{"compound": "ordered RuGe0.25Si0.75", "space_group": "R3, #146", "method": "r2SCAN meta-GGA", "unit cell volume (hexagonal axes, 24 atoms) [Å³]": 320.2}
{"compound": "NdCoSi3", "space_group": "I4mm, #107", "method": "r2SCAN meta-GGA", "unit cell volume (Z = 2) [Å³]": 160.6}
{"compound": "Ba24AlV7O40", "space_group": "I-4m2, #119", "method": "r2SCAN+U", "unit cell volume [Å³]": 2507, "number of atoms in the cell": 144}
{"compound": "ScAlSiO5", "space_group": "P21/c", "method": "r2SCAN+rVV10", "unit cell volume (32 atoms) [Å³]": 358.7}
{"compound": "RbAm2SbS8", "space_group": "Cm, #8", "method": "r2SCAN+rVV10", "unit cell volume [Å³]": 612.0, "number of atoms in the cell": 24, "volume per atom [Å³]": 25.50}
{"compound": "Ge5Sn3", "space_group": "R3m, #160", "method": "SevenNet-l3i5 (machine-learned potential)", "unit cell volume (hexagonal axes) [Å³]": 667.0, "number of formula units Z": 3, "volume per atom [Å³]": 27.79}
{"compound": "Zr3W3Ir2", "space_group": "Pmm2, #25", "method": "DFT (PBEsol)", "unit cell volume [Å³]": 135.9, "number of formula units Z": 1, "volume per atom [Å³]": 16.99}
{"compound": "Ag2W3Mo3O16", "space_group": "C2, #5", "method": "SevenNet-l3i5 (machine-learned potential)", "unit cell volume [Å³]": 608.0, "number of atoms in the cell": 48, "volume per atom [Å³]": 12.67}